Calculated properties

C18H16B2F8N4 in P-1 by r2SCAN+rVV10 -> mean C Bader volume 9.7 Å³, mean H Bader volume 5.5 Å³, mean B Bader volume 1.0 Å³, mean N Bader volume 13.3 Å³, mean F Bader volume 15.7 Å³
orthorhombic ScAgTe2O8 in Cmmm, no. 65 by r²SCAN -> mean Ag Bader volume 15.6 Å³, mean Sc Bader volume 8.7 Å³, mean Te Bader volume 9.4 Å³, mean O Bader volume 13.5 Å³
rhombohedral In2Cu9Ti in R-3m, no. 166 by r²SCAN -> mean Ti Bader volume 12.3 Å³, mean Cu Bader volume 13.1 Å³, mean In Bader volume 17.9 Å³
Hf5CuZn4 in P4/mmm by r²SCAN -> mean Hf Bader volume 16.4 Å³, mean Cu Bader volume 18.1 Å³, mean Zn Bader volume 18.7 Å³
hexagonal Al3CuNi2Zr3 in P-62m, no. 189 by r²SCAN -> mean Zr Bader volume 14.6 Å³, mean Ni Bader volume 20.9 Å³, mean Cu Bader volume 23.6 Å³, mean Al Bader volume 11.9 Å³
monoclinic PaNiLiS3 in P21/m, no. 11 by r²SCAN -> mean Li Bader volume 3.6 Å³, mean Ni Bader volume 11.4 Å³, mean Pa Bader volume 18.9 Å³, mean S Bader volume 25.0 Å³
orthorhombic PuMnKS3 in Cmcm, no. 63 by r2SCAN+rVV10 -> mean K Bader volume 21.5 Å³, mean Mn Bader volume 13.1 Å³, mean Pu Bader volume 20.3 Å³, mean S Bader volume 32.4 Å³
orthorhombic OsEu3O7 in Cmcm, no. 63 by r²SCAN -> mean Eu Bader volume 15.2 Å³, mean Os Bader volume 10.5 Å³, mean O Bader volume 13.1 Å³
rhombohedral Y8Si3AsTe3 in R-3m, no. 166 by r2SCAN+rVV10 -> mean Y Bader volume 19.4 Å³, mean Si Bader volume 36.3 Å³, mean As Bader volume 34.2 Å³, mean Te Bader volume 41.3 Å³
tetragonal GaZn3Pd4Sr2 in P-4m2, no. 115 by r²SCAN -> mean Sr Bader volume 18.6 Å³, mean Pd Bader volume 23.5 Å³, mean Zn Bader volume 16.1 Å³, mean Ga Bader volume 17.4 Å³
tetragonal Cu4La3P4O2 in I4/mmm, no. 139 by r²SCAN -> mean La Bader volume 19.5 Å³, mean Cu Bader volume 12.9 Å³, mean P Bader volume 20.8 Å³, mean O Bader volume 13.2 Å³
orthorhombic ZnAu8 in Immm, no. 71 by r²SCAN -> mean Au Bader volume 17.9 Å³, mean Zn Bader volume 11.4 Å³
hexagonal Ni17Lu2 in P63/mmc, no. 194 by r²SCAN -> mean Lu Bader volume 13.5 Å³, mean Ni Bader volume 11.8 Å³
Zr3Co2Ga4 in C2/m by r²SCAN -> mean Zr Bader volume 15.2 Å³, mean Co Bader volume 15.0 Å³, mean Ga Bader volume 18.8 Å³
monoclinic Zn3Ti7 in C2/m, no. 12 by r²SCAN -> mean Ti Bader volume 14.3 Å³, mean Zn Bader volume 20.4 Å³
Sc4Mg5In in C2/m by r²SCAN -> mean Sc Bader volume 16.9 Å³, mean Mg Bader volume 22.8 Å³, mean In Bader volume 45.4 Å³